DFT results

GGA-PBE run on triclinic Zn2CdMgO4 (P1) finished: volume of the conventional unit cell = 107.4 Å³, number of formula units Z = 1